First-principles data

1. Li2BC (space group R3m, No. 160), spin-orbit: if heavy: r2SCAN with the coupling to phonons γ (r2SCAN, with SOC correction if any) 1.67 mJ/(mol K²)